orthorhombic La2NiS in Cmcm, No. 63; DFT-r2SCAN; avg. Bader vol. (La) 24.1 Å³; avg. Bader vol. (Ni) 23.4 Å³; avg. Bader vol. (S) 27.6 Å³
wurtzstannite Cu2HgGeS4, valence-band holes; r2SCAN with spin–orbit coupling (remark: The undoped crystal's own electrons and holes change the coefficient by 10 μV/K or more up to 10¹⁹ per cm³ at 600 K and up to 10²⁰ at 900 K, and the second set's often at heavier doping and lower temperature too. Those values, of which some even have their sign reversed, hang on the gap, and on giving electrons and holes the same relaxation time. r2SCAN usually makes a gap too narrow. HSE06 gives these bands a gap of 1.18 eV); maximum power factor divided by relaxation time at 300 K with a Seebeck coefficient magnitude of at least 100 μV/K 9.9 ×10¹⁰ W/(m K² s)